Simulation summary

[EAM (force field)] Fe3NiPdPt in P3m1: unit cell volume = 72.69 Å³, number of formula units Z = 1
[DFT-PBEsol] MoRu2Co in P-6m2: volume of the conventional unit cell = 52.71 Å³, number of formula units Z = 1, volume per atom = 13.18 Å³
[PET-OMAD-S (machine-learned potential)] Tl3AsTe3 in R3m: conventional cell volume (hexagonal axes, Z = 3) = 670.6 Å³
[DFT-PBE] LaYAl2O6 in R32: unit cell volume (hexagonal axes, 30 atoms) = 324.6 Å³
[DFT-PBEsol] Al4As2PSb in Pmm2: cell volume V = 189.6 Å³, number of atoms in the cell = 8
[DFT (r2SCAN)] CoCu8 in I4/mmm: conventional cell volume (Z = 2) = 206.6 Å³
[r²SCAN+rVV10] Ag2Bi2S3Se in Imm2: unit cell volume (16 atoms) = 363.5 Å³
[MACE-MPA-0 (machine-learned potential)] FeRhNi6 in Fmmm: unit cell volume = 369.7 Å³, number of formula units Z = 4, volume per atom = 11.55 Å³
[DFT-PBEsol] Ag2Te3 in Immm: unit cell volume = 276.2 Å³, number of formula units Z = 2
[r²SCAN+U] RbCe2O4 in Cmcm: cell volume V = 492.8 Å³, number of atoms in the cell = 28
[DFT-PBEsol] Pb2SSe3Ta2 in Cm: volume of the conventional unit cell = 738.4 Å³, number of atoms in the cell = 32
[DFT (r2SCAN)] CuPdSn in Pnma: cell volume = 193.1 Å³, number of formula units Z = 4
[DFT (r2SCAN)] O5Sc2Sr2 in Pbam: unit cell volume = 258.3 Å³, number of formula units Z = 2
[DFT (r2SCAN)] PdPtSi2Ti2 in Pmn21: cell volume = 176.9 Å³, number of atoms in the cell = 12, volume per atom = 14.74 Å³
[DFT (r2SCAN)] Ti8Al4CN3 in P-3m1: unit cell volume (16 atoms) = 212.6 Å³
[rSCAN] CCoY2Zn in P4/mmm: cell volume V (5 atoms) = 89.13 Å³